DFT results

potassium beryllium indium fluoride (KBeInF4) (#11) by r2SCAN+rVV10 → per-atom electron population of the occupied K(3p) states 6.0, occupied K 3p band centre relative to the VBM -13.65 eV, per-atom electron population of the occupied In(5s) states 1.5, occupied In 5s band centre relative to the VBM -3.33 eV, per-atom electron population of the occupied In(5p) states 0.8, occupied In 5p band centre relative to the VBM -4.27 eV
zirconium bismuth sulfide (Zr8Bi2S) (#12) by r2SCAN → unscreened Drude ħω_p 2.42 eV, minimum Drude plasma frequency over polarization directions 1.81 eV, lowest plasmon energy 16.97 eV, percentage of solar radiation absorbed by an opaque slab 46 %, visible light transmission (VLT) through a 10 nm film 23 %, width of the hyperbolic region 0.00 eV
Pu2Ru2CP2 (C2/m) by r2SCAN → absolute value of the spin moment μ_S at the Pu site (SOC included) 4.47 μB
Cs2AgHgBr5 (Cmc21) by r2SCAN+rVV10 → silver electric field gradient (V_zz) 6.71 ×10²¹ V/m², asymmetry parameter of the electric field gradient at Ag 0.90
Sr4SiAs4 (#218) by r2SCAN+rVV10 shifted to the HSE06 gap → static index of refraction (electronic only) 2.85, electronic part of the relative permittivity (ε_el) 8.10, refractive index at 589 nm 3.57, direct absorption onset at α = 1 μm⁻¹ 1.88 eV, theoretical absorption onset energy minus bandgap 0.15 eV, direct absorption onset at α = 10 μm⁻¹ 2.26 eV
magnesium tin selenide (Mg2SnSe4) (#121) by PBEsol → bulk elastic modulus 24 GPa
intermetallic Sr3RhSn3 (#12) by r2SCAN → elastic stiffness C46 5.1 GPa
lanthanum palladium gallium silicide (LaPd2GaSi) (#129) by r2SCAN → plasma energy ħω_p 4.72 eV, rms electron group velocity at E_F 5.03 ×10⁵ m/s, ρλ 11.8 ×10⁻¹⁶ Ω m², lowest Drude plasma frequency 3.66 eV, largest principal value of ω_p 5.16 eV, product of resistivity and electron mean free path along the most favourable axis 9.81 ×10⁻¹⁶ Ω m²